compound  symmetry  case  method  remark  result
VCl$_{3}$·6H$_{2}$O  #14  -  r2SCAN+U+rVV10  -  effective density of valence states at 300 K 2.7e+20 per cm³; distance to the next valence band of its spin 0.00 eV; distance to the valence top of the other spin 1.22 eV
IrRh$_{2}$Zn (100)  #119  film thickness 5.7 Å  r2SCAN  -  work function 5.02 eV
NaTiVN$_{3}$  #7  double counting: fixed, bands: r2scan, kelvin: 600  r2SCAN+DMFT at 600 K with a fixed double counting, paramagnetic  -  paramagnet's gap by DMFT 0.0 eV; paramagnet's largest lasting local moment along one axis by DMFT 0.50 μB; largest instantaneous local moment along one axis by DMFT 1.67 μB
orthorhombic Sr$_{3}$P$_{4}$(010) on a tetragonal BaWO$_{4}$(101) substrate, fit 2  -  -  r2SCAN+rVV10 with HSE06 band edges  -  valence offset (film less substrate) 3.83 eV; conduction offset (film less substrate) -0.885 eV
RbAmO2(CO3)  P63/mmc  -  r2SCAN  -  nearest neighbours (C–O) 1.29 Å; nearest neighbours (Am–O) 1.80 Å; nearest neighbours (Rb–O) 3.09 Å
C10H10Br4MnN2  C2/c  -  r2SCAN+rVV10 shifted to the HSE06 gap  -  refractive index at 589 nm (at 27° from c) 1.75; refractive index at 589 nm (along b) 1.99; refractive index at 589 nm (at 51° from a) 2.10
Cu$_{2}$VS$_{4}$  #111  (001)-plane biaxial strain: +2.4%, cell clamped out of plane  HSE06+D3(BJ)  -  lowest optical phonon at the zone centre (negative if imaginary) 73.74 cm⁻¹
Ta$_{3}$W  #63  -  HSE06  -  volume 17.4 Å³ per atom
LiZnCl3  Cmc21  sheet, 1 layer  HSE06+D3(BJ)  -  surface ionization energy 8.81 eV
CaCu$_{3}$Ir$_{4}$O$_{12}$  #204  substitutional Ag impurity at the Cu site, 1 of 6 replaced  SG4  -  density of states within about 0.4 eV of the Fermi level 0.682 states/eV per atom
FeCo4  I4/m  (100) surface, 9.4 Å film  PBEsol+DMFT  -  largest lasting moment of a d shell in the paramagnet 2.656 μB; largest instantaneous moment of a d shell 2.844 μB
BaCa$_{2}$Ti$_{2}$H$_{14}$  #139  -  r2SCAN  -  highest phonon frequency 1508 cm-1; mean phonon frequency 814 cm-1; Debye temperature of the mean phonon frequency 1561 K; widest phonon gap 134 cm-1; zero point energy 151.3 meV/atom; isochoric specific heat at 298 K 0.577 J/(g K)
K2Rh2NpS6  C2/m  -  r2SCAN  -  mean Bader basin volume (K) 21.7 Å³; mean Bader basin volume (Rh) 14.1 Å³; mean Bader basin volume (Np) 18.7 Å³; mean Bader basin volume (S) 26.2 Å³
NbPd$_{2}$Pt$_{2}$  #12  -  r2SCAN  -  shear modulus 84.7 GPa; Young's modulus 227 GPa; Poisson ratio 0.34; density 15 g/cm³; hydrostatic bulk modulus 234 GPa; universal anisotropy index 0.71
BaZnS$_{2}$ (101)  #62  Zn-terminated, with Ba beneath  r2SCAN+rVV10  -  calculated gap at face 1.92 eV
amorphous InGaZnO4  -  Nb on Ga's site, mean over sites  HSE06  this method failed its lab check; a learned potential made the glass; only 1 of 6 sites gave a value  transition level above valence band (+2/+1) 2.84 eV; transition level below conduction band (+2/+1) -0.14 eV
C36H36Fe2O2S2Sn  P1  -  r2SCAN+rVV10  -  electrons per atom (filled shells, Fe 3d) 6.7; band centre from the valence band top (filled shells, Fe 3d) -0.65 eV; electrons per atom (filled shells, Sn 5s) 1.0; band centre from the valence band top (filled shells, Sn 5s) -7.58 eV; electrons per atom (filled shells, Sn 5p) 1.6; band centre from the valence band top (filled shells, Sn 5p) -2.96 eV
Nd2MgSnO6  P21/c  at 600 K  r2SCAN  -  frequency below which heat is carried in 100 nm grains (50%) 63 cm-1; frequency below which heat is carried in 100 nm grains (90%) 270 cm-1
stannite Cu2HgSiTe4  I-42m  Cl substituting for Te, 1 in 16  PBEsol  -  substitution energy 0.31 eV
NpS2Br2  C2/m  -  r2SCAN+rVV10  -  electron mass (at 6° from [101]) 14 m_e; electron mass (along b) 18 m_e; electron mass (at 7° from [10−1]) 26 m_e
ZrCo4Pt  F-43m  -  r2SCAN  -  site moments (Zr) -0.34 μB; site moments (Co) 1.88 μB; site moments (Pt) 0.23 μB
Ta$_{5}$NbC$_{3}$  #8  -  PBEsol  -  density of states within about 0.4 eV of the Fermi level 0.401 states/eV per atom; shear modulus (Hill average) 148.1 GPa; Young's modulus (Hill average) 377.8 GPa; highest zone-centre vibration of the computed cell 697.1 cm⁻¹; energy of mixing from Nb2C and Ta2C in the P-31m structure -1.440 meV/atom; Poisson's ratio (Hill average) 0.276
CsSbO(OH)4  P-1  -  r2SCAN  -  gap slope with pressure 83.5 meV/GPa; calculated gap slope with log volume -2.11 eV; calculated least direct gap slope with log volume -1.82 eV; hydrostatic bulk modulus 25.3 GPa
BaMnWO$_{6}$  #149  -  BEEF-vdW  -  net moment 0.33 μB per atom